Crystal  Space group  System  Functional  Remark  Result
TeS2O8  C2/m  -  r2SCAN+rVV10  -  electron occupation of the 2p subshell per oxygen atom 4.8; centroid of the occupied O 2p PDOS (E$_{VBM}$ = 0) -3.03 eV
Sc2CuAs  P21/m  -  r2SCAN meta-GGA  -  ⟨V$_{Bader}$⟩(Sc) 11.9 Å3; ⟨V$_{Bader}$⟩(Cu) 22.6 Å3; ⟨V$_{Bader}$⟩(As) 26.7 Å3
C$_{12}$H$_{16}$NiO$_2$S$_8$  P$\bar{1}$, #2  4 GPa  vdW-DF3-opt2  -  direction-averaged hole mass m$_h$ (harmonic mean) 1.283 m_0
Cl$_6$RaSn$_2$  C2/m, #12  -  r2SCAN+rVV10  -  ⟨q$_{Bader}$⟩(Ra) 1.68 e; ⟨q$_{Bader}$⟩(Sn) 1.30 e; ⟨q$_{Bader}$⟩(Cl) -0.71 e
BiBr$_3$Sr$_3$  Pm$\bar{3}$m, #221  -  WC  -  V/N 37.5 Å3/atom
Se  P3$_1$21, #152  strained +2.25% in shear between [11$\bar{2}$0] and [0001]  rev-vdW-DF2  -  lowest optical phonon frequency at Γ (imaginary shown as negative) 121.0 cm^-1
largely disordered CuTi/a-HfSiO$_4$ gate stack, with 4.5 interfacial O atoms per nm²  -  -  r2SCAN with HSE06 band edges  a learned potential made the glass; doubtful  hole injection barrier 4.621 eV
Hf$_6$NiSb$_2$  P$\bar{6}$2m, #189  (10$\bar{1}$0) facet, Hf-terminated, with Sb beneath  r2SCAN meta-GGA  -  perpendicular relaxation of the outermost hafnium atoms away from the slab's central plane -0.30 Å